First-principles data

formula, symmetry, functional, result
monoclinic Nb2TaTi3GeSi2, Cm, PET-OMAD-S (machine-learned potential), volume of the conventional unit cell (Z = 4) 565.8 Å³
tetragonal RhNiSi2, P4mm, r²SCAN, volume of the conventional unit cell (4 atoms) 49.56 Å³
NaLi3O2, Pn-3m, PET-OMAD-S (machine-learned potential), volume of the conventional unit cell (12 atoms) 119.1 Å³
orthorhombic Al2Ga2N3As, Cmm2, LDA, volume of the conventional unit cell (Z = 2) 209.6 Å³
hexagonal Sn3N4 (tin nitride), P63, PBEsol, volume of the conventional unit cell 231.8 Å³; number of atoms in the cell 14
tetragonal Al8Cu4Y, I4/mmm, PET-OMat-S (machine-learned potential), volume of the conventional unit cell (26 atoms) 397.6 Å³
monoclinic RuAsTe, P21/c, r²SCAN, volume of the conventional unit cell 239.2 Å³; number of formula units Z 4
Ba8As4SeS, F-43m, PET-OMat-S+D3(BJ) (machine-learned potential), volume of the conventional unit cell 2480 Å³; number of formula units Z 4